DFT results

Task: estimate the rev-vdW-DF2 result for trigonal ZrWSnS6 (P3m1).
Answer: density of states within about 0.2 eV of the Fermi level 0.228 states/eV per atom

Q: What does r2SCAN give for orthorhombic BaSi6ON8 (Imm2)?
A: The mean Bader basin volume (Ba) is 25.8 Å³, the mean Bader basin volume (Si) is 3.1 Å³, the mean Bader basin volume (O) is 13.8 Å³ and the mean Bader basin volume (N) is 16.6 Å³.

Q: What does HSE06 give for an oxygen vacancy (V_O) in cubic ordered In1.5Ga0.5O3 (Ia-3) (remark: further charges may be stable)?
A: The transition level above valence band (+2/+1) is 2.53 eV, the transition level below conduction band (+2/+1) is 0.22 eV, the transition level above valence band (+1/0) is 2.61 eV and the transition level below conduction band (+1/0) is 0.13 eV.

Task: estimate the r2SCAN+rVV10 result for tetragonal CoMnTe2 (P-4m2).
Answer: elastic constant (C11) 54.1 GPa, elastic constant (C12) 3.5 GPa, elastic constant (C13) 10.3 GPa, elastic constant (C33) 30.6 GPa, elastic constant (C44) 13.6 GPa and elastic constant (C66) 18.7 GPa

Task: estimate the r2SCAN+U result for the orthorhombic manganese dioxide(110) surface (Pbcn).
Answer: surface ionization energy 7.27 eV

Q: What does HSE06 give for NbMn2Ga (Fm-3m) (no spin)?
A: The density of states within about 0.4 eV of the Fermi level is 1.288 states/eV per atom and the energy relative to the ferromagnetic start is 1867 meV per Mn atom.

Q: What does r2SCAN with HSE06 band edges give for Ti vacancy in TiFeRhAl (F-43m) (in the growth that favours it most)?
A: The formation energy with Fermi level at valence band top (charge +1) is 3.02 eV and the formation energy with Fermi level at valence band top (charge -2) is 5.20 eV.

Q: What does r2SCAN give for Pd5Zn2P (Pbam)?
A: The interband ε2 (0.5 eV) is 50, the interband ε2 (0.75 eV) is 59, the interband ε2 (1 eV) is 41, the interband ε2 (1.25 eV) is 32, the interband ε2 (1.5 eV) is 27 and the interband ε2 (2 eV) is 20.

Q: What does PET-OMat-S (machine-learned potential) give for tetragonal Al6As5Sb (P-4m2)?
A: The bulk modulus is 64 GPa.

Q: What does r2SCAN+rVV10 give for monoclinic Rb2Y2NpS6 (C2/m)?
A: The mean Bader charge (Rb) is 0.83 e, the mean Bader charge (Y) is 2.03 e, the mean Bader charge (Np) is 2.05 e and the mean Bader charge (S) is -1.29 e.

Q: What does r2SCAN give for monoclinic Ba3PdGa2 (C2/c)?
A: The mean Bader basin volume (Ba) is 33.1 Å³, the mean Bader basin volume (Pd) is 34.3 Å³ and the mean Bader basin volume (Ga) is 34.3 Å³.

Task: estimate the r2SCAN+U result for T′-samarium cuprate (remark: 4f levels left out).
Answer: energy above hull 0.0 meV/atom, density 7.75 g/cm³ and net moment without 4f moments 0.00 μB per formula unit

Q: What does r2SCAN with HSE06 band edges give for a substitutional fluorine impurity at the sulfur site (F_S) in monoclinic ordered ZnTe0.5S0.5 (Cm) (site 2a at 0.92 0 0.28)?
A: The transition level above valence band (+1/-1) is 1.30 eV and the transition level below conduction band (+1/-1) is 0.80 eV.

Task: estimate the r2SCAN result for Mn2Zr3S8 (C2/m).
Answer: hole mass (along b) 0.83 m_e, hole mass (at 6° from the normal to the ab plane) 5.5 m_e and hole mass (at 6° from a) 9.1 m_e

Q: What does PBEsol give for tetragonal BaTiN2 (P4/nmm)?
A: The bulk modulus is 114 GPa.

Q: What does r2SCAN give for Ni3GaAl2 (P4/mmm)?
A: The interband ε2 (0.5 eV) is 9.0, the interband ε2 (0.75 eV) is 2.9, the interband ε2 (1 eV) is 2.0, the interband ε2 (1.25 eV) is 3.7, the interband ε2 (1.5 eV) is 4.2 and the interband ε2 (2 eV) is 6.4.

Task: estimate the r2SCAN result for monoclinic V2RhPd6 (C2/m).
Answer: electrons per atom (filled shells, V 3d) 3.7, band centre from the Fermi level (filled shells, V 3d) -2.05 eV, electrons per atom (filled shells, Rh 4d) 8.3, band centre from the Fermi level (filled shells, Rh 4d) -2.74 eV, electrons per atom (filled shells, Pd 4d) 9.2 and band centre from the Fermi level (filled shells, Pd 4d) -3.17 eV

Task: estimate the r2SCAN+U shifted to the HSE06 gap result for α-Sr2VO4 (I4/mmm).
Answer: calculated onset above band gap 2.02 eV, onset of direct absorption at 10 per μm 4.53 eV, direct absorption at 589 nm 0.00 per μm and efficiency of an ideal solar cell 0.5 μm thick by direct absorption 1.8 %

Task: estimate the r2SCAN with HSE06 band edges result for a sulfur-on-indium antisite (S_In) in monoclinic Bi3In5S12 (C2/m) (site 2a at 0 0 0, in the growth that favours it most).
Answer: formation energy with Fermi level at valence band top (charge +1) 0.77 eV, formation energy with Fermi level at valence band top (charge 0) 1.52 eV and formation energy with Fermi level at valence band top (charge -1) 2.30 eV

Task: estimate the r2SCAN result for Sc6MgRu5 (Immm).
Answer: resistivity times mean free path along worst axis 14.1 ×10⁻¹⁶ Ω m²

Q: What does r2SCAN+rVV10 give for a Fm-3m CaS (100)/Fm-3m CaTe (100) stack?
A: The work of separation is 0.36 J/m², the shortest distance across is 2.94 Å and the interface dipole is -0.19 eV.

Task: estimate the r2SCAN+rVV10 result for rhombohedral Fr3Ag3Bi2 (R-3m).
Answer: energy above hull 22 meV/atom, density 7.52 g/cm³ and formation energy with spin-orbit coupling -0.279 eV/atom

Task: estimate the PBEsol result for tetragonal LiCaSb (P4/nmm).
Answer: volume 24.3 Å³ per atom

Task: estimate the r2SCAN+rVV10 result for TlLaTe4 (P4/nbm) (remark: with spin-orbit coupling).
Answer: energy above competing phases 31 meV/atom